DFT results

1. C16H6S6 (C2/c): r²SCAN+D3(BJ) shortest bond length from H to its first coordination sphere 1.078 Å, maximum first-shell H–neighbour separation r_max 1.081 Å